Calculated properties

compound, space group, system, method, result
monoclinic Mg4NF5, C2/m, -, r2SCAN, energy spacing of the two uppermost valence bands 1.33 eV
monoclinic Be2Si2As3P, C2, conduction electrons, HSE06 + spin-orbit coupling, maximum power factor divided by relaxation time at 300 K with a Seebeck coefficient magnitude of at least 100 μV/K 7.6 ×10¹⁰ W/(m K² s); maximum power factor divided by relaxation time at 600 K with a Seebeck coefficient magnitude of at least 100 μV/K 28 ×10¹⁰ W/(m K² s)
tetragonal V2FePt, P4/mmm, -, r2SCAN, ΔH_f -0.29 eV/atom
Ni2TeO6, P42/mnm, -, r²SCAN+U, shortest Ni–O distance 1.92 Å; shortest Te–O distance 1.93 Å
trigonal Sn3VS3Se5, P3m1, -, PBEsol+DMFT, maximum long-time d-shell magnetic moment in the paramagnetic phase 1.285 μB; largest instantaneous d-electron local moment 2.171 μB; mass enhancement factor 1.797
cubic Fr2RbLuF6 (110) surface, Fm-3m, 6.8 Å film, HSE06, surface electron affinity (EA) 1.39 eV
orthorhombic Ba3BiAs4, Immm, -, rVV10, G_H 17.44 GPa; VRH Young's modulus 45.48 GPa; Poisson's ratio (Hill) 0.303; aggregate compressional wave velocity V_P 3.341 km/s; transverse acoustic velocity v_T in polycrystalline form 1.774 km/s; Debye temperature (elastic) 181.3 K
hexagonal lithium arsenide, P6_3/mmc, -, r2SCAN, wavenumber ν̃ of the most intense IR line 239 1/cm; band strength A of the most intense IR absorption 639 km/mol; total infrared absorption intensity 1214 km/mol; largest ω_LO among the polar modes 453 1/cm